Calculated properties

[r2SCANh, of the electrons alone, at long wavelengths] TiMgBi₂O₆ (R3): birefringence δ = 0.094, n = 2.326
[r2SCAN, of the electrons alone, at long wavelengths] ZnK₄O₃ (Cc): birefringence δ = 0.078, n = 1.703
[HSE06, on the structure from r2SCAN+U, of the electrons alone, at long wavelengths] CuSr₂O₃ (Immm): birefringence δ = 0.331, n = 2.045
[r2SCAN, of the electrons alone, at long wavelengths] Al₂CaO₄ (Fd3̄m): birefringence δ = 0.000, n = 1.773; vs experiment: Al2CaO4 (P21/c): size of the birefringence 0.02 (single crystal, at 589 nm), refractive index 1.643 (at 589 nm)
[r2SCAN, of the electrons alone, at long wavelengths] MgSe2O5 (Pbcn): birefringence δ = 0.029, n = 1.863
[HSE06, of the electrons alone, at long wavelengths] SrCdTaN3 (Cc): birefringence δ = 0.081, n = 2.288
[HSEsol, of the electrons alone, at long wavelengths] InAsS₃ (Cmc2₁): birefringence δ = 0.955, n = 2.894
[HSE06, on the structure from r2SCAN, of the electrons alone, at long wavelengths] MnLi₂SiS₄ (I4̄): birefringence δ = 0.051, n = 2.043
[r2SCAN, of the electrons alone, at long wavelengths] In₂TeS₂ (I4₁md): birefringence δ = 0.063, n = 2.350
[r2SCAN0, of the electrons alone, at long wavelengths] Sr2O(SO4) (C2/m): birefringence δ = 0.030, n = 1.608
[HSE06, on the structure from r2SCAN+U, of the electrons alone, at long wavelengths] V₂ZnO₄ (I4₁/a): birefringence δ = 0.056, n = 2.133
[r2SCAN, of the electrons alone, at long wavelengths] SnNaN (P6₃mc): birefringence δ = 0.639, n = 2.728
[HSE06, of the electrons alone, at long wavelengths] pyrochlore Ta₂Pb₂O₇: birefringence δ = 0.000, n = 2.375